First-principles data

Within r2SCAN shifted to the HSE06 gap+SOC, CsKPb2Cl6 (R3) is found to have a refractive index at 589 nm (across c) of 2.04 and a refractive index at 589 nm (along c) of 2.01. Within r2SCAN shifted to the HSE06 gap, Zn7Sb2O12 (C2/c) is found to have a refractive index at 589 nm (at 29° from c) of 1.96, a refractive index at 589 nm (along b) of 1.98 and a refractive index at 589 nm (at 46° from a) of 1.99.